trigonal H2P2ZrO6 (P-3, trigonal), free-standing 2D crystal, 2 layers thick by rVV10 → surface electron affinity 2.26 eV
DyNiBi (F-43m), (100) surface, ending in DyBi over Ni, from the bulk band edges by DFT-HSE06 (remark: 4f levels left out) → surface electron affinity 3.08 eV
orthorhombic strontium diazide (Sr(N3)2) (Fddd, orthorhombic), (011)-oriented surface, N termination above N, N and Sr, from the bulk band edges by DFT-r2SCAN → surface electron affinity 2.56 eV
SrHOI (Pnma), (010) surface, 6.3 Å film by r²SCAN+D3(BJ) → surface electron affinity 1.50 eV
monoclinic nickel hexathiohypodiphosphate (NiPS3) (C2/m, monoclinic), (001)-oriented surface, 3 S termination above P, from the bulk band edges by r²SCAN+rVV10 → surface electron affinity 4.65 eV
InScS3, free-standing 2D crystal by BLYP → electron affinity 4.32 eV
cubic HfMg6S8 (Fm-3m, cubic), (210)-oriented surface, Mg4S4 termination above Mg2HfS4, from the bulk band edges by DFT-HSE06 → surface electron affinity 2.82 eV
triclinic CuY3O6 (P-1, triclinic), (110)-oriented surface, 5.8 Å thin film by HISS → surface electron affinity 4.05 eV
Ag2VO2(AsO4) (P-1), (001) surface, ending in half a plane of O over Ag, from the bulk band edges by DFT-HSE06 → surface electron affinity 4.66 eV
rhombohedral AlGaAsSb (R3m, rhombohedral), (11-20)-oriented surface, 6.3 Å thin film by DFT-PBEsol → surface electron affinity 4.91 eV
trigonal Al3GaN2P2 (P3m1, trigonal), (11-20)-oriented surface, 8.7 Å thin film by DFT-PBEsol → surface electron affinity 4.15 eV
rhombohedral ScYBa3S6 (R-3c, rhombohedral), (11-20)-oriented surface, 2 Ba termination above 2 S, from the bulk band edges by DFT-HSE06 → surface electron affinity 1.58 eV